amorphous As49Te51 (at.%) / r²SCAN+rVV10 (remark: a learned potential made the glass; this method failed its lab check; its conductivities tend to be low) / Allen-Feldman thermal conductivity at 300 K: 0.137 W/(m K) / thermal diffusivity at 300 K: 0.108 mm²/s
Cs3HgI3 [R-3, rhombohedral] / r²SCAN+rVV10 / energy above hull: 141 meV/atom / cohesive energy: 2.47 eV/atom / density: 3.89 g/cm³ / formation energy with spin-orbit coupling: -1.381 eV/atom
Rb2HgBe2Br6 [P-1] / r²SCAN+rVV10 / electron mass (at 6° from b): 1.1 m_e / electron mass (at 27° from [1−11]): 2.6 m_e / electron mass (at 16° from the normal to the ab plane): 5.7 m_e
Ag6TeO6 [R-3, rhombohedral] / MACE-MPA-0 (machine-learned potential) / formation energy: -0.51 eV per atom